Calculated properties

[r²SCAN+rVV10] Rb2NiPt2Se4 (No. 69): calculated smallest direct gap including spin–orbit coupling (SOC) = 0.69 eV
[r²SCAN+rVV10] CdSn2O2IBr (Cm): calculated smallest direct gap including spin–orbit coupling (SOC) = 1.99 eV
[r²SCAN+rVV10] AgBiSnTe3 (No. 11): calculated smallest direct gap including spin–orbit coupling (SOC) = 0.59 eV
[r2SCAN] AcAuSbH (No. 156): calculated smallest direct gap including spin–orbit coupling (SOC) = 0.71 eV
[r2SCAN] TlLa2IO8 (No. 12): calculated smallest direct gap including spin–orbit coupling (SOC) = 2.04 eV
[r²SCAN+rVV10] KSrBi (No. 62): calculated smallest direct gap including spin–orbit coupling (SOC) = 0.93 eV
[r2SCAN] AuSbOSe (No. 4): calculated smallest direct gap including spin–orbit coupling (SOC) = 1.80 eV